Li10MnVO7 (space group P3m1) by r2SCAN+U -> calculated density 2.97 g/cm³, formation energy with respect to competing phases 40 meV per atom
Cd2Sr5Sb5F (space group Cmcm) by r2SCAN+rVV10 -> interband threshold energy E_ib 1.08 eV, α_s (opaque sample) 66 %, luminous transmittance T_lum for a 10 nm thin film 41 %, spectral width of the hyperbolic regime 0.00 eV, mean interband ε″ (800–2500 nm) 0.96